First-principles data

Compound  Symmetry  Theory  Remark  Formation enthalpy [eV atom⁻¹]
Mn3Cr2Sn(PO4)6  P1  r2SCAN+U  -  -2.3
ReIn7Ga24P32  P-43m  r2SCANh  -  -0.5
LaTi3NbN5  Pmmn  GGA-PBEsol  -  -1.6
MgRhNiIn  F-43m  PET-OMat-S (machine-learned potential)  -  -0.4
Sc3Se4  C2/m  r²SCAN  -  -2.0
NiBe2B  Pnma  r²SCAN  -  -0.2
La2Cu2I  P-6m2  r2SCAN+rVV10  -  -0.7
CoPt3Se6  R-3  r²SCAN  -  -0.3
Co3Pd2Ni3  P3m1  r²SCAN  doubtful: it includes the strain energy of another functional's geometry  0.1
Hf15AgGe16  Cm  r²SCAN  -  -0.6
ScSbS3  R3m  r2SCAN+rVV10  -  -1.2
Ti2Ta2Nb5  P-1  r²SCAN  -  0.0